Within r²SCAN's bands fitted to HSE06's (with spin-orbit coupling), SrNiO3 (R32, No. 155) (temperature: 600, bands: hse06, doping: 19) is found to have a band gap Eg used in the calculation (HSE06 including spin–orbit interaction, overlap counted as negative) of 2.00 eV. InGaAs2 (I-42d) (temperature: 300, bands: hse06, doping: 19) was studied in r²SCAN's bands fitted to HSE06's (with spin-orbit coupling), where its band gap Eg used in the calculation (HSE06 including spin–orbit interaction, overlap counted as negative) equals 0.72 eV. Within r²SCAN's bands fitted to HSE06's (with spin-orbit coupling), PtGeTe (P213, No. 198) is found to have a band gap Eg used in the calculation (HSE06 including spin–orbit interaction, overlap counted as negative) of 0.54 eV.